First-principles data

| compound | symmetry | functional | result |
|---|---|---|---|
| NiMnTe4 | P2/m | r²SCAN+rVV10 | number of electrons in occupied 5p states per Te atom 4.3; band center ε_5p − E$_{F}$ of occupied Te states -3.27 eV |
| orthorhombic InPd$_{2}$Y$_{2}$ | Cmmm | r²SCAN | number of electrons in occupied 5p states per In atom 2.3; band center ε_5p − E$_{F}$ of occupied In states -2.02 eV |